[vdW-DF] rhombohedral aluminum monoxycarbide in R3̄m: unit cell volume (hexagonal axes, 24 atoms) = 250.4 Å³, volume per atom = 10.43 Å³
[r²SCAN+rVV10] GeF2 in Pbcn: cell volume (12 atoms) = 183.4 Å³, volume per atom = 15.28 Å³
[HSE06] monoclinic Ga₄La₄O₄S₅Se₃ in Pm: unit cell volume (20 atoms) = 383.5 Å³, volume per atom = 19.17 Å³
[HSE06] Cu2MoO5 in C2/m: conventional cell volume (Z = 4) = 441.0 Å³
[r²SCAN+rVV10] rhombohedral Cd₂STe in R3m: unit cell volume (hexagonal axes, 12 atoms) = 354.8 Å³, volume per atom = 29.57 Å³
[r²SCAN] hexagonal InMgN₁₈Si₁₆Ti₃₆ in P6̄m2: volume of the conventional unit cell = 894.2 Å³, number of formula units Z = 1
[PBE] monoclinic Ba₂LaNbO₆ in C2/m: cell volume V (20 atoms) = 330.0 Å³, volume per atom = 16.50 Å³
[r²SCAN+D4] monoclinic BiTe₂ in C2/m: conventional cell volume (12 atoms) = 426.8 Å³, volume per atom = 35.57 Å³
[PBEsol] rhombohedral Mg₄PbSSe₄ in R3m: unit cell volume (hexagonal axes, Z = 3) = 636.5 Å³
[r²SCAN] Pr2NpO6 in Pnnm: unit-cell volume (18 atoms) = 328.3 Å³, volume per atom = 18.24 Å³
[PBE] Na2IrO3 in C2/m: conventional cell volume = 281.4 Å³, number of formula units Z = 4, volume per atom = 11.72 Å³
[HSE06] Zr4CuNi in I422: volume of the unit cell (Z = 2) = 224.2 Å³
[MACE-MPA-0 (machine-learned potential)] HfTi3S4O4 in Cmmm: volume of the unit cell (24 atoms) = 366.0 Å³
[TPSS] rhombohedral AsCdScSe in R3m: conventional cell volume (hexagonal axes) = 348.5 Å³, number of atoms in the cell = 12
[r²SCAN] orthorhombic niobium dioxide in Pna2₁: unit cell volume (Z = 8) = 281.8 Å³
[PBEsol] Ir2Ni4Sn2C in P4/mmm: unit cell volume = 115.7 Å³, number of formula units Z = 1